* CoIrLa (space group C2/m, #12): r2SCAN meta-GGA (remark: metallic, and in good metals electrons carry most of the heat) B/G 3.35, longitudinal acoustic velocity 3.89 km s⁻¹, shear sound velocity 1.80 km s⁻¹, average acoustic velocity 2.02 km s⁻¹, Debye temperature 229 K, minimum lattice thermal conductivity κ_min 0.60 W/(m K)
* AuLa3Mg3Pd2 (space group P-62m, #189): r2SCAN meta-GGA (remark: metallic, and in good metals electrons carry most of the heat) B/G 2.73, longitudinal acoustic velocity 3.71 km s⁻¹, shear sound velocity 1.84 km s⁻¹, average acoustic velocity 2.07 km s⁻¹, Debye temperature 212 K, minimum lattice thermal conductivity κ_min 0.49 W/(m K)
* FeMn (space group Imma, #74): r2SCAN meta-GGA (remark: metallic, and in good metals electrons carry most of the heat) B/G 1.63, longitudinal acoustic velocity 5.41 km s⁻¹, shear sound velocity 3.14 km s⁻¹, average acoustic velocity 3.49 km s⁻¹, Debye temperature 443 K, minimum lattice thermal conductivity κ_min 1.2 W/(m K)
* Li6PS5I (space group Cc): r2SCAN meta-GGA B/G 1.95, longitudinal acoustic velocity 4.61 km s⁻¹, shear sound velocity 2.54 km s⁻¹, average acoustic velocity 2.83 km s⁻¹, Debye temperature 310 K, minimum lattice thermal conductivity κ_min 0.73 W/(m K)
* Mg2NiPd (space group P4/mmm, #123): r2SCAN meta-GGA (remark: metallic, and in good metals electrons carry most of the heat) B/G 2.35, longitudinal acoustic velocity 5.16 km s⁻¹, shear sound velocity 2.69 km s⁻¹, average acoustic velocity 3.01 km s⁻¹, Debye temperature 365 K, minimum lattice thermal conductivity κ_min 0.98 W/(m K)
* filled skutterudite Co4Sb12Sn: r2SCAN meta-GGA (remark: metallic, and in good metals electrons carry most of the heat) B/G 1.70, longitudinal acoustic velocity 4.53 km s⁻¹, shear sound velocity 2.60 km s⁻¹, average acoustic velocity 2.89 km s⁻¹, Debye temperature 305 K, minimum lattice thermal conductivity κ_min 0.68 W/(m K)
* F4Fr2O2Te (space group C2/m, #12): r2SCAN meta-GGA B/G 2.23, longitudinal acoustic velocity 2.41 km s⁻¹, shear sound velocity 1.27 km s⁻¹, average acoustic velocity 1.42 km s⁻¹, Debye temperature 155 K, minimum lattice thermal conductivity κ_min 0.37 W/(m K)
* Cs3I5Zn (space group Pnma, #62): r2SCAN+rVV10 B/G 1.96, longitudinal acoustic velocity 2.15 km s⁻¹, shear sound velocity 1.19 km s⁻¹, average acoustic velocity 1.32 km s⁻¹, Debye temperature 110 K, minimum lattice thermal conductivity κ_min 0.20 W/(m K)
* AsFe2LaN (space group Cmcm, #63): r2SCAN meta-GGA (remark: metallic, and in good metals electrons carry most of the heat) B/G 1.79, longitudinal acoustic velocity 5.44 km s⁻¹, shear sound velocity 3.08 km s⁻¹, average acoustic velocity 3.42 km s⁻¹, Debye temperature 409 K, minimum lattice thermal conductivity κ_min 1.0 W/(m K)
* BaFeN3 (space group C2/m, #12): r2SCAN meta-GGA B/G 3.25, longitudinal acoustic velocity 3.97 km s⁻¹, shear sound velocity 1.85 km s⁻¹, average acoustic velocity 2.09 km s⁻¹, Debye temperature 234 K, minimum lattice thermal conductivity κ_min 0.60 W/(m K)
* BaPb2IF5 (space group P4/nmm): r2SCAN meta-GGA B/G 2.42, longitudinal acoustic velocity 2.95 km s⁻¹, shear sound velocity 1.52 km s⁻¹, average acoustic velocity 1.70 km s⁻¹, Debye temperature 186 K, minimum lattice thermal conductivity κ_min 0.45 W/(m K)
* Ac2BaBeS5 (space group I4/mcm, #140): r2SCAN meta-GGA B/G 1.65, longitudinal acoustic velocity 4.50 km s⁻¹, shear sound velocity 2.60 km s⁻¹, average acoustic velocity 2.89 km s⁻¹, Debye temperature 296 K, minimum lattice thermal conductivity κ_min 0.64 W/(m K)
* MgInGaO4 (space group R3m): r2SCAN meta-GGA B/G 2.52, longitudinal acoustic velocity 6.80 km s⁻¹, shear sound velocity 3.46 km s⁻¹, average acoustic velocity 3.88 km s⁻¹, Debye temperature 510 K, minimum lattice thermal conductivity κ_min 1.5 W/(m K)
* MgSnTe2 (space group P3m1, #156): r2SCAN+rVV10 B/G 2.72, longitudinal acoustic velocity 3.30 km s⁻¹, shear sound velocity 1.64 km s⁻¹, average acoustic velocity 1.84 km s⁻¹, Debye temperature 169 K, minimum lattice thermal conductivity κ_min 0.35 W/(m K)
* Ba4RhSbO8 (space group Cmmm): r2SCAN meta-GGA B/G 1.95, longitudinal acoustic velocity 5.29 km s⁻¹, shear sound velocity 2.92 km s⁻¹, average acoustic velocity 3.25 km s⁻¹, Debye temperature 386 K, minimum lattice thermal conductivity κ_min 0.98 W/(m K)
* NiRhZr2 (space group P2_1/m, #11): r2SCAN meta-GGA (remark: metallic, and in good metals electrons carry most of the heat) B/G 4.14, longitudinal acoustic velocity 5.01 km s⁻¹, shear sound velocity 2.14 km s⁻¹, average acoustic velocity 2.42 km s⁻¹, Debye temperature 278 K, minimum lattice thermal conductivity κ_min 0.77 W/(m K)